DFT results

| Compound | Theory | Result |
|---|---|---|
| cubic LaMg2(100) on tetragonal Ca4As2O(001) | r2SCAN+rVV10 | d_min (film–substrate) 2.56 Å; interfacial dipole shift 0.59 eV |
| Pm-3m HoTl(100) on Pa-3 FeS2(100) | r2SCAN+rVV10 | d_min (film–substrate) 2.53 Å; interfacial dipole shift -1.29 eV |
| cubic NbC(100) on orthorhombic SrCaSi(100) | r2SCAN+rVV10 | d_min (film–substrate) 2.70 Å; interfacial dipole shift 1.44 eV |
| c-BN(111)B on rhombohedral CaCO3(0001) | r2SCAN+rVV10 | d_min (film–substrate) 1.51 Å |
| Pm-3m YAg(100) on P4/nmm SrHCl(001) | r2SCAN+rVV10 | d_min (film–substrate) 2.83 Å; interfacial dipole shift 0.69 eV |
| P6/mmm HfB2(0001) on P-1 Mg2V2O7(001) | r2SCAN+rVV10 | d_min (film–substrate) 2.11 Å; interfacial dipole shift 0.50 eV |
| Pm-3m TiRe(100) on Pm-3m Ca3BiN(100) | r2SCAN+rVV10 | d_min (film–substrate) 1.81 Å |
| rhombohedral NiS(10-11) on rhombohedral YOF(0001) | r2SCAN+rVV10 | d_min (film–substrate) 2.02 Å |
| I41/amd MoB(001) on Pnnm RuSb2(101) | r2SCAN+rVV10 | d_min (film–substrate) 2.19 Å; interfacial dipole shift -0.08 eV |
| MAX-phase V2GaC(10-10) on cubic InAs(110) | r2SCAN+rVV10 | d_min (film–substrate) 2.49 Å; interfacial dipole shift -0.04 eV |
| hexagonal CrSb(0001) on InSe(0001) (P6_3/mmc) | r2SCAN+rVV10 | d_min (film–substrate) 2.63 Å; interfacial dipole shift -1.73 eV |
| Pnma TiSi(001) on I-42d CdGeAs2(110) | r2SCAN+rVV10 | d_min (film–substrate) 2.33 Å; interfacial dipole shift -0.44 eV |